First-principles data

* beta-indium monoselenide (space group P6<sub>3</sub>/mmc, hexagonal), P-for-Se substitution, in the growth that favours it most: r2SCAN+rVV10 with HSE06 band edges formation energy with Fermi level at valence band top (charge +1) 2.02 eV, formation energy with Fermi level at valence band top (charge 0) 1.34 eV, formation energy with Fermi level at valence band top (charge -1) 1.57 eV